DFT results

NaPtPS4 (space group I4/mcm, No. 140) by r2SCAN meta-GGA → mh (∥ ab) 2.1 mₑ, c-axis hole effective mass 1.0 mₑ
K3Y2ScSe6 (space group C2/m, No. 12) by r2SCAN+rVV10 → hole effective mass along a 0.49 mₑ, b-axis hole mass mh,b 0.50 mₑ, effective hole mass along the ab-plane normal 3.2 mₑ
Rb2B10O14(OH)4·H2O (space group P-1, No. 2) by r2SCAN meta-GGA → hole effective mass mh* at 7° to the [110] axis 8.5 mₑ, hole effective mass mh* at 13° to the [1−10] axis 14 mₑ, hole mass 13° off the ab-plane normal 33 mₑ
SrBi3O4Cl3 (space group I4mm) by r2SCAN+rVV10 → mh (∥ ab) 1.2 mₑ